crystal, space group, theory, compression modulus [GPa]
BiY5Se4, No. 12, r2SCAN+rVV10, 79